Crystal; Symmetry; Case; Functional; Electronic heat capacity coefficient [mJ/(mol K²)]; expt.
CoCu₃Ni₄; P2/m; (001) in-plane biaxial strain of +2%; PBEsol+DMFT; 110.80; -
In₄Ti₅; -; slab cut parallel to the (110) plane, approximately 7 Å thick, with Al on the outermost In sites; PBEsol+DMFT; 47.754; -
NbPtS₈Sn₂; P2/m; -; PBEsol+DMFT; 13.79; -
TiWMoCo5; Amm2; -; PBEsol+DMFT; 32.304; -
AuNi; P4/nmm; -; PBEsol+DMFT; 17.374; -
CdNi₆Zn; P6̄m2; -; PBEsol+DMFT; 89.52; -
niobium(IV) sulfide (NbS2); R3̄m; -; PBEsol+DMFT; 5.148; NbS2 (phase not stated): Sommerfeld coefficient = 10.71 mJ/(mol K²)
calcium nickel nitride (CaNiN); P4/mmm; -; PBEsol+DMFT; 5.199; -
AlCoIrTi; F4̄3m; external pressure of 16 GPa; PBEsol+DMFT; 18.328; -
RhPtAl2; Fm-3m; -; PBEsol+DMFT; 6.004; -
La₃MgRu; Pm3̄m; -; PBEsol+DMFT; 9.600; -
CHf₃Ni; Cmcm; -; PBEsol+DMFT; 8.610; -
Co2Al2Cu3; I4mm; -; PBEsol+DMFT; 42.161; -
PdCo8; I4/mmm; +2% biaxial strain in the (001) plane; PBEsol+DMFT; 189.36; -
Ba₂NbO₆Ta; P4/mmm; superlattice with a 1 + 1 repeat; PBEsol+DMFT; 10.24; -
Al₄Co₈Nb₃Ti; Pm3̄m; -; PBEsol+DMFT; 100.14; -